First-principles data

When GeSiO4 (Pmmm, orthorhombic) is calculated with HSE06, the volume of the conventional unit cell is 102.1 Å³ and the number of formula units Z is 2.